DFT (r2SCAN) run on Y3Cu2Zn (P4/mmm) (remark: metallic, and in good metals electrons carry most of the heat) finished: electronic thermal conductivity by Wiedemann Franz at 300 K = 21 W/(m K), bulk over shear modulus = 1.99, longitudinal sound speed = 4.48 km/s, transverse sound speed = 2.46 km/s, mean sound speed = 2.74 km/s, Debye temperature = 294 K, minimum lattice thermal conductivity = 0.68 W/(m K)